Calculated properties

Crystal & Space group & System & Functional & Result \\
\hline
C8H9NO5S & P-1 & - & r²SCAN+rVV10 & electron band mass 2.80 m₀ \\
Ag3CrTi3S8 & R-3m & - & r2SCAN meta-GGA & magnetization M 0.07 μB per atom \\
monoclinic Ba$_{2}$MgGa$_{2}$As$_{4}$ & C2/m, monoclinic & - & r²SCAN+rVV10 & RMS atomic displacement (Ga, a axis, 298 K) 0.107 angstrom; √⟨u_b²⟩ of Ga at 298 K 0.099 angstrom; square root of the c-axis mean-square displacement (MSD) of Ga at 298 K 0.114 angstrom; RMS atomic displacement (As, a axis, 298 K) 0.106 angstrom; √⟨u_b²⟩ of As at 298 K 0.099 angstrom; square root of the c-axis mean-square displacement (MSD) of As at 298 K 0.102 angstrom \\
ZnCdSe (Zn content 87.5%)/ZnSTe (Te content 56.25%) on Zn$_{0.875}$Cd$_{0.125}$Se(001) & - & - & HSE06+SOC & CBO (ZnS$_{0.4375}$Te$_{0.5625}$ − Zn$_{0.875}$Cd$_{0.125}$Se) 0.465 eV; VBO (Zn$_{0.875}$Cd$_{0.125}$Se − ZnS$_{0.4375}$Te$_{0.5625}$) -0.601 eV; calculated band gap of Zn$_{0.875}$Cd$_{0.125}$Se 2.141 eV; calculated band gap of ZnS$_{0.4375}$Te$_{0.5625}$ 2.005 eV \\
trigonal trifluoramine & P$\bar{3}$, trigonal & - & the Bethe-Salpeter equation for an X-ray absorption spectrum (on r²SCAN's bands) & σ$_{abs}$ at the first F K-edge XAS peak (BSE) 4.80 Mb \\
orthorhombic Ag$_{2}$SnTe$_{2}$Se & Cmc2$_{1}$, orthorhombic & vacant selenium site (VSe), in the growth that favours it most & r²SCAN+rVV10 with HSE06 band edges & formation energy at the VBM for charge state 0 1.82 eV; formation energy at the VBM for charge state -1 1.93 eV; formation energy at the VBM for charge state -2 2.15 eV \\
AcCrOTe2 & C2/m & - & r2SCAN meta-GGA & calculated VBM–CBM gap 0.00 eV \\
Pd2NiAl & I4/mmm & - & r2SCAN meta-GGA & unscreened Drude ħω_p 4.02 eV; minimum unscreened ħω_p over polarizations 3.40 eV; energy of the lowest-lying plasmon 16.41 eV; LSPR quality factor −ε′/ε″ (λ = 633 nm) 0.30; absorptance averaged over the solar spectrum in the opaque limit 37 %; visible transmittance T$_{vis}$ at a film thickness of 10 nm 25 % \\